First-principles data

* Ca on top of SiGe(110): r2SCAN with HSE06 band edges electron injection barrier 0.62 eV, hole injection barrier 0.42 eV
* monolayer phosphorene/Pd(110): r2SCAN+rVV10 with HSE06 band edges (remark: this method failed a lab check: a barrier's change between two contacts, against spectra) electron injection barrier 0.594 eV, hole injection barrier 0.923 eV
* Ti<sub>2</sub>Ga on top of GaP(110): r2SCAN with HSE06 band edges (remark: this method failed its lab check) electron injection barrier 1.08 eV, hole injection barrier 1.15 eV
* I41md NbAs(101) on F-43m ZnTe(110): r2SCAN+rVV10 with HSE06 band edges (remark: this method failed a lab check: a barrier's change between two metals on one substrate) electron injection barrier 0.64 eV, hole injection barrier 1.39 eV
* Pd<sub>2</sub>B(010) deposited on BeO(11-20): r2SCAN+rVV10 with HSE06 band edges (remark: this method failed a lab check: a barrier's change between two metals on one substrate) electron injection barrier 5.16 eV, hole injection barrier 4.43 eV
* a-Sc<sub>0.9</sub>B<sub>0.1</sub>O<sub>1.5</sub> gate dielectric on GaN: r2SCAN with hybrid band edges (remark: a learned potential made the glass; this method failed a lab check: barrier for electrons) conduction band discontinuity (Sc<sub>0.9</sub>B<sub>0.1</sub>O<sub>1.5</sub> relative to GaN) 1.693 eV
* Ni<sub>3</sub>Ge on top of Si(110): r2SCAN with HSE06 band edges electron injection barrier 0.59 eV, hole injection barrier 0.53 eV
* TaNi3 on β-Ga2O3(100): r2SCAN with HSE06 band edges (remark: this method failed its lab check) electron injection barrier 0.41 eV, hole injection barrier 3.77 eV
* ZrGe<sub>2</sub> on top of Cd<sub>2</sub>SeTe(001): r2SCAN with HSE06 band edges (remark: this method failed a lab check: a barrier's change between two contacts on one III–V crystal; this method failed a lab check: a barrier's change between two nitrides or other such compounds on Si or Ge) electron injection barrier -0.12 eV, hole injection barrier 1.21 eV
* CuZn on β-Ga2O3(100): r2SCAN with HSE06 band edges (remark: this method failed its lab check) electron injection barrier 0.71 eV, hole injection barrier 3.47 eV
* ZrPtGe(100) deposited on t-HfO<sub>2</sub>(001): r2SCAN+rVV10 with HSE06 band edges (remark: this method failed a lab check: a barrier's change between two metals on one substrate) electron injection barrier 1.21 eV, hole injection barrier 5.09 eV
* Ce(001) on YF3(010) (β-YF3 structure): r2SCAN+rVV10 with HSE06 band edges electron injection barrier 2.51 eV
* tetragonal YSi<sub>2</sub>(001) deposited on InSb(110): r2SCAN+rVV10 with HSE06 band edges (remark: this method failed a lab check: a barrier's change between two metals on one substrate) electron injection barrier -0.29 eV, hole injection barrier 0.38 eV
* Ti<sub>2</sub>AlN(0001) deposited on AlN(0001)A, lattice match 3: r2SCAN+rVV10 with HSE06 band edges (remark: this method failed a lab check: a barrier's change between two metals on one substrate) electron injection barrier 2.58 eV, hole injection barrier 3.06 eV
* WB on SiGe(110): r2SCAN with HSE06 band edges (remark: this method failed its lab check) electron injection barrier 0.53 eV, hole injection barrier 0.51 eV
* CuAl(11-2) deposited on La<sub>2</sub>Zr<sub>2</sub>O<sub>7</sub>(110): r2SCAN+rVV10 with HSE06 band edges (remark: this method failed a lab check: a barrier's change between two metals on one substrate) electron injection barrier 1.48 eV, hole injection barrier 4.06 eV